DFT-PBEsol predicts that Ga1 Si1 Sr1 Zn2 in I4mm, tetragonal ([100] axis strained by +2.4%, remaining dimensions unchanged) has a lowest optical-branch frequency at the BZ center (negative for an imaginary mode) of 72.17 1/cm. DFT-PBEsol predicts that C1 Si2 in I-4m2, tetragonal has a lowest optical-branch frequency at the BZ center (negative for an imaginary mode) of 154.6 1/cm.